According to LDA, AgCdCuGeS3Se (P1) has an energy relative to the composition-weighted average of Ag2CdGeS3Se and Cu2CdGeS3Se in their Cm forms of -0.882 meV per atom.